First-principles data

compound & symmetry & system & theory & HSE06 conduction band minimum of the most stable surface referenced to the rutile TiO2 CBM [eV] & VBO relative to rutile TiO2 (HSE06, positive for a VBM below that of the rutile) [eV] & HSE06 minimum band offset relative to rutile TiO2 [eV] \\
\hline
AgCdGaTe3 & I-42d & (110) facet, against: TiO2 & band alignment (HSE06, as a correction to r2SCAN+rVV10) & 0.81 & -2.87 & -2.87 \\